formula, space group, theory, total DOS at the Fermi energy calculated with SOC [per eV per atom]
Pt2InGa, P21/m, DFT-r2SCAN, 0.26
Fe4Pd15Sb, P4/mmm, DFT-r2SCAN, 0.45